S (C2/c) | r2SCAN+D3(BJ) | cell volume (8 atoms) 196.2 Å³ | volume per atom 24.53 Å³
ScHfGa4 (F-43m) | r2SCAN | conventional cell volume (24 atoms) 403.8 Å³ | volume per atom 16.83 Å³
As₄CdMg₄Pd (Pm) | MACE-MPA-0 (machine-learned potential) | unit-cell volume 210.7 Å³ | number of formula units Z 1
Au₂SiY (Cmcm) | r2SCAN | volume of the unit cell 304.3 Å³ | number of atoms in the cell 16